Calculated properties

Pt3MgO6 (No. 65); MACE-MPA-0 (machine-learned potential); unit cell volume 231.4 Å³; number of atoms in the cell 20